Simulation summary

According to PBEsol, CuCrO₂ [Cmcm] (at 1.5 GPa) has a longest distance from O to its first shell of neighbours of 1.966 Å and a change in volume of -1.063 %.